According to r²SCAN+rVV10, C<sub>18</sub>H<sub>15</sub>NO<sub>3</sub> in P-1 has a d<sub>NN</sub>(C–H) of 1.08 Å, a d<sub>NN</sub>(C–O) of 1.23 Å, a d<sub>NN</sub>(C–N) of 1.33 Å and a first-neighbor distance r(C–C) of 1.38 Å.
According to r²SCAN, YMgPd<sub>5</sub>Si<sub>2</sub> in P4/mmm has an average volume per atom of 17 Å^3/atom.
According to r²SCAN, the (10-11) surface of YV6Sn6 in P6/mmm (ending in 2 Sn over 3 V) has a direction-averaged surface stress (tensile positive) of 1.4 N/m.
According to r²SCAN, Hf2PdCu3Al2 in P-4m2 has a small-sphere absorption in water over the 400–700 nm range of 17 μm²/μm³ and a small-sphere absorption in water over the 700–1350 nm range of 6.0 μm²/μm³.